First-principles data

DFT (r2SCAN) gives hexagonal VO (P6₃/mmc) (temperature: 300) a share of the heat-carrying phonons' scattering that is by four-phonon collisions at 300 K by the Boltzmann equation in r2SCAN of 3.7 % and a free path beyond which half of the heat is carried at 300 K by the Boltzmann equation in r2SCAN of 115.6 nm.